Q: What does DFT (r2SCAN) give for HgAgCs₄O₄ (space group C2/m, no. 12)?
A: The unit cell volume (20 atoms) is 557.6 Å³.

Task: estimate the PET-OMat-S+D3(BJ) (machine-learned potential) result for HfSe₂I₂ (space group C2/m, no. 12).
Answer: unit cell volume 616.9 Å³, number of atoms in the cell 20 and volume per atom 30.84 Å³

Task: estimate the DFT (r2SCAN) result for SnGaCo (space group Ima2, no. 46).
Answer: unit cell volume (12 atoms) 191.6 Å³

Task: estimate the r2SCAN+rVV10 result for BiSiF6 (space group R32).
Answer: unit cell volume (hexagonal axes) 565.4 Å³, number of atoms in the cell 48 and volume per atom 11.78 Å³

Task: estimate the PET-OMat-S (machine-learned potential) result for Fe₂CeSi₂ (space group I4/mmm, no. 139).
Answer: unit cell volume 152.8 Å³ and number of formula units Z 2

Task: estimate the DFT-PBEsol result for HgZn4S5 (space group I-4m2).
Answer: unit cell volume 406.3 Å³, number of atoms in the cell 20 and volume per atom 20.32 Å³

Task: estimate the SevenNet-l3i5 (machine-learned potential) result for NbScSr₂O₆ (space group I4/m, no. 87).
Answer: unit cell volume 271.0 Å³ and number of formula units Z 2

Q: What does r2SCAN+rVV10 give for Co₄Se₄Br₃Cl (space group P1, no. 1)?
A: The unit cell volume is 243.2 Å³, the number of atoms in the cell is 12 and the volume per atom is 20.27 Å³.

Task: estimate the PET-OMat-S (machine-learned potential) result for Ni₆Fe (space group C2/m, no. 12).
Answer: unit cell volume 152.5 Å³ and number of atoms in the cell 14

Q: What does hybrid DFT (HSE06) give for Heusler InTiPd₂?
A: The unit cell volume is 263.7 Å³ and the number of atoms in the cell is 16.

Task: estimate the r2SCAN+rVV10 result for YPdSb (space group P63mc).
Answer: unit cell volume (Z = 2) 133.1 Å³

Q: What does DFT-PBE give for LiRuAl2 (space group Fm-3m)?
A: The unit cell volume is 219.2 Å³ and the number of formula units Z is 4.

Q: What does MACE-MPA-0 (machine-learned potential) give for Al₂Ag₃Sr (space group P6/mmm, no. 191)?
A: The unit cell volume is 128.6 Å³ and the number of formula units Z is 1.

Task: estimate the r2SCAN+rVV10 result for MoOBr₄ (space group I4, no. 79).
Answer: unit cell volume (Z = 2) 310.3 Å³ and volume per atom 25.86 Å³

Task: estimate the PET-OMat-S (machine-learned potential) result for NiLiP (space group P4/nmm, no. 129).
Answer: unit cell volume 80.75 Å³ and number of atoms in the cell 6

Task: estimate the PET-OMat-S (machine-learned potential) result for YLa₂O₂ (space group I4/mmm, no. 139).
Answer: unit cell volume (10 atoms) 289.1 Å³

Q: What does MACE-MPA-0 (machine-learned potential) give for Al₄PtCoNi₂ (space group P4/mmm, no. 123)?
A: The unit cell volume is 100.4 Å³ and the number of formula units Z is 1.

Task: estimate the DFT-PBEsol result for PtRh₂Cs₂Ge₃ (space group Cmcm, no. 63).
Answer: unit cell volume (32 atoms) 808.0 Å³

Q: What does DFT (r2SCAN) give for Ta6Mo5Au (space group Immm)?
A: The unit cell volume (Z = 2) is 402.7 Å³.

Q: What does PET-OMat-S (machine-learned potential) give for Mg3Pb2HgS6 (space group P3m1)?
A: The unit cell volume is 331.4 Å³, the number of formula units Z is 1 and the volume per atom is 27.61 Å³.

Q: What does MACE-MPA-0+D3(BJ) (machine-learned potential) give for GeSi₃O₈ (space group P3m1, no. 156)?
A: The unit cell volume is 217.3 Å³ and the number of atoms in the cell is 12.

Task: estimate the DFT-PBE result for Zn₂Hg₃Mg₃S₈ (space group C2/m, no. 12).
Answer: unit cell volume 687.3 Å³, number of formula units Z 2 and volume per atom 21.48 Å³

Task: estimate the SevenNet-l3i5 (machine-learned potential) result for HfGeS₄ (space group I4₁/a, no. 88).
Answer: unit cell volume (24 atoms) 473.7 Å³

Q: What does DFT (r2SCAN) give for ScZnCH (space group R3̄m, no. 166)?
A: The unit cell volume (hexagonal axes) is 260.2 Å³, the number of formula units Z is 6 and the volume per atom is 10.84 Å³.

Q: What does DFT-PBEsol give for Al₂PdLi (space group Fm3̄m, no. 225)?
A: The unit cell volume is 221.1 Å³, the number of atoms in the cell is 16 and the volume per atom is 13.82 Å³.

Task: estimate the DFT (r2SCAN) result for GaScY (space group P6̄2m, no. 189).
Answer: unit cell volume (9 atoms) 215.3 Å³

Task: estimate the DFT (r2SCAN) result for Ru₃Ba₄O₁₀ (space group Cmce, no. 64).
Answer: unit cell volume 1005 Å³ and number of atoms in the cell 68

Q: What does DFT-PBEsol give for WGe2 (space group I4/mmm)?
A: The unit cell volume is 89.57 Å³, the number of atoms in the cell is 6 and the volume per atom is 14.93 Å³.

Q: What does DFT (r2SCAN) give for Pb₂SeTe (space group R3m, no. 160)?
A: The unit cell volume (hexagonal axes) is 403.4 Å³, the number of formula units Z is 3 and the volume per atom is 33.62 Å³.

Task: estimate the DFT-PBE result for MnSbSe2I (space group C2/m).
Answer: unit cell volume 559.7 Å³, number of formula units Z 4 and volume per atom 27.99 Å³

Q: What does SevenNet-0 (machine-learned potential) give for SrMnCoAs2 (space group F222)?
A: The unit cell volume (20 atoms) is 379.8 Å³.

Task: estimate the TM result for AlHg₂CuS₄ (space group I4̄2m, no. 121).
Answer: unit cell volume (Z = 2) 346.8 Å³